Within r²SCAN+rVV10, CoNiSi₄ [No. 166] is found to have a work of adhesion to Cu(111) by r2SCAN+rVV10 of 2.95 J/m², an energy of the interface with Cu(111) by r2SCAN+rVV10 of 0.64 J/m² and a wetting ratio with Cu(111) by r2SCAN+rVV10 of 0.79. Within r²SCAN+rVV10, ZrTa₂GaC₂ [No. 194] (partner: Cu(111)) is found to have a work of adhesion to Cu(111) by r2SCAN+rVV10 of 4.51 J/m². Within r²SCAN+rVV10, Hf₂WC₃ [No. 194] (partner: Cu(111), face: (0 0 1)) is found to have a work of adhesion to Cu(111) by r2SCAN+rVV10 of 4.29 J/m².